Calculations on trigonal MgYSiGe₂ (No. 156) with r2SCAN+SOC yield a formation energy of -0.32 eV per atom. Calculations on monoclinic Fe₄ZnC (No. 15) with r²SCAN yield a formation energy of 0.11 eV per atom.